Simulation summary

MoHg₂Te₂O₈ (space group C2/c) was studied in HSE06, where its conventional cell volume (Z = 4) equals 1284 Å³.

Mn₂LiN₂ (space group P6₃/mmc) was studied in r2SCAN, where its conventional cell volume (Z = 2) equals 103.9 Å³.

Within r2SCAN, Bi₂Ba₂OSe₄ (space group C2/m) is found to have a conventional cell volume (Z = 4) of 1063 Å³.

Within PBEsol, CdZn₃Be₂Te₆ (space group P1) is found to have a conventional cell volume of 319.9 Å³ and a number of formula units Z of 1.

Zr₇HfSi₈ (space group Cm) was studied in PET-MAD-S 1.6 (machine-learned potential), where its conventional cell volume equals 563.2 Å³ and its number of atoms in the cell equals 32.

CrFe2Pd6 (space group Fmmm) was studied in r2SCAN, where its conventional cell volume equals 516.2 Å³ and its number of atoms in the cell equals 36.

VZrHf₂N₄ (space group Pmmm) was studied in PBEsol, where its conventional cell volume (Z = 1) equals 86.92 Å³.

Within MACE-MPA-0 (machine-learned potential), SnRbCsI₆ (space group P4₂/mmc) is found to have a conventional cell volume (Z = 2) of 850.4 Å³.

Ga₃In₅Te₃Se₅ (space group Cm) was studied in PBE+D3(BJ), where its conventional cell volume (32 atoms) equals 948.2 Å³.

filled skutterudite Os₄CeP₁₂ was studied in r2SCAN0, where its conventional cell volume equals 520.2 Å³ and its number of atoms in the cell equals 34.

Within r2SCAN+rVV10, Li2EuPb (space group Fm-3m) is found to have a conventional cell volume of 353.9 Å³ and a number of atoms in the cell of 16.

In₂S₂Te (space group R3m) was studied in optPBE-vdW, where its conventional cell volume (hexagonal axes, Z = 3) equals 397.7 Å³ and its volume per atom equals 26.51 Å³.